Calculated properties

At the r²SCAN level, Co$_{7}$Mo$_{6}$ (R-3m, no. 166) shows a volume-normalized absorption cross section of a small nanosphere in water (400–700 nm) of 9.7 μm²/μm³ and a volume-normalized absorption cross section of a small nanosphere in water (700–1350 nm) of 2.9 μm²/μm³.

According to r²SCAN, the (110) face of Ag$_{2}$AlBS$_{4}$ (I-4, no. 82) (top layer S, then AgAl and, on the other side, top layer S, then AgB) has a γ$_{avg}$ of 0.44 J/m^2, an energy separation of unfilled surface states below the conduction-band bottom of 0.17 eV and a mean direction-averaged surface stress (tensile positive) of 0.7 N/m.

At the PET-OMat-S (machine-learned potential) level, ScTaRu (Pmmm) (remark: without LO-TO splitting) shows a highest Γ-point phonon frequency of 303 cm⁻¹.

According to r2SCAN + SOC, p-type carriers in alpha-lithium oxide has a thermopower S with 1e+18 carriers/cm³ at 600 K of 829 μV K⁻¹, a thermopower S with 1e+19 carriers/cm³ at 600 K of 630 μV K⁻¹, a thermopower S with 1e+20 carriers/cm³ at 600 K of 433 μV K⁻¹ and a thermopower S with 1e+21 carriers/cm³ at 600 K of 240 μV K⁻¹.

At the r2SCAN+rVV10 level, SrAl2Se2S2 (Cccm) shows a bulk modulus B$_{0}$ of 40 GPa.

According to PET-MAD-S 1.6 (machine-learned potential), MgRhZn (Pm) (remark: doubtful) has a mean atomic volume of 14.8 A^3/atom.

According to r²SCAN, NbO$_{6}$RbTe (Imma, no. 74) has a mean atomic volume of 15.2 A^3/atom.

According to r2SCAN+rVV10, AlGaMgSe$_{4}$ (I-4, no. 82) (remark: without LO-TO splitting) has a highest Γ-point phonon frequency of 369 cm⁻¹.

At the r2SCAN+rVV10 level, Bi$_{2}$Th (P4/nmm, no. 129) shows an Im ε$_{inter}$ at ħω = 3 eV of 17 and an Im ε$_{inter}$ at ħω = 5 eV of 11.

According to r2SCAN+rVV10, BaLa$_{2}$S$_{4}$ (Cmcm, no. 63) has a computed band gap E$_{g}$ of 1.94 eV.

At the r2SCAN+U+rVV10 level, ZnCr2F12 (P-1) shows a T$_{MFA}$ of 11 K, a paramagnetic Curie–Weiss temperature of 11 K, a magnon bandwidth of 11 meV, a spin-wave stiffness coefficient of 6.4 meV Å² and an exchange constant A of 0.03 pJ/m.

According to r2SCAN with HSE06 band edges, N on the O site (N$_\text{O}$) in Ga$_{2}$O$_{7}$Si$_{2}$ (P2$_{1}$/c, no. 14) (site multiplicity 4, Wyckoff letter e, coordinates 0.1 0.21 0.31) (remark: further charges may be stable) has an emission linewidth at 300 K for electron capture by the 0 charge state of 0.76 eV.

At the GFN1-xTB (tight binding) level, Al$_{3}$As$_{2}$P (Imm2, no. 44) (-1.5% biaxial strain parallel to (001)) shows a strain-induced change in total energy of 2.784 meV atom⁻¹ and an average in-plane stress (σ$_{xx}$ + σ$_{yy}$)/2 (tensile > 0) of -1.413 GPa.

At the TASK level, CaHfO$_{6}$Te (Pna2$_{1}$, no. 33) shows a computed TASK band gap indirectness (E$_{dir}$ − E$_{g}$) of 0.10 eV.

At the r2SCAN+rVV10 with HSE06 band edges level, MoO$_{2}$ (10-1) (P2$_{1}$/c) on top of AlGaAs$_{2}$ (100) (P-4m2) [zincblende (110)] (remark: this method failed a lab check: a barrier's change between two metals on one substrate) shows a Schottky barrier to the conduction band of 1.32 eV and a Schottky barrier to the valence band of 0.43 eV.

According to r²SCAN, Ba3Sc4O9 (R-3) has a computed band gap E$_{g}$ of 4.10 eV.

At the r2SCAN+rVV10 level, C13H21NO4S (C2) shows an avg. Bader vol. (C) of 7.6 Å3, an avg. Bader vol. (H) of 6.2 Å3, an avg. Bader vol. (O) of 15.7 Å3, an avg. Bader vol. (N) of 9.8 Å3 and an avg. Bader vol. (S) of 5.8 Å3.

At the r²SCAN level, BiCu$_{2}$La$_{3}$O$_{8}$ (P4mm, no. 99) shows a computed band gap with SOC of 0.00 eV.

At the r2SCAN+U level, perovskite lanthanum yttrium oxide shows a computed E$_{g}$^dir of 5.01 eV.

At the MACE-MPA-0 (machine-learned potential) level, GeLu$_{4}$O$_{14}$Si$_{3}$ (Pm, no. 6) shows a bulk modulus B$_{0}$ of 114 GPa.

At the r2SCAN+rVV10 level, Tl5Te3 (I4/mcm) shows a shortest Tl–Te distance of 3.16 angstrom.

According to r²SCAN, GaTaZr (Ima2, no. 46) has an avg. Bader vol. (Zr) of 15.3 Å3, an avg. Bader vol. (Ta) of 21.1 Å3 and an avg. Bader vol. (Ga) of 18.6 Å3.

According to r2SCAN+rVV10, Mg$_{2}$MnSe$_{3}$ (Imm2, no. 44) (T/K = 300) has a phonon frequency at which cumulative κ$_{lat}$ reaches 50% of the total of 40 cm⁻¹ and a phonon frequency at which cumulative κ$_{lat}$ reaches 90% of the total of 92 cm⁻¹.

According to r2SCAN+SOC, AuC$_{2}$PTa$_{4}$ (P-6m2, no. 187) has a computed band gap E$_{g}$ of 0.00 eV.